Crystal	Symmetry	Functional	Remark	Unit-cell volume [Å³]	Number of atoms in the cell	Volume per atom [Å³]
CoAs2O6	P-31m	r2SCAN+rVV10	not the ground state	87.89	9	9.765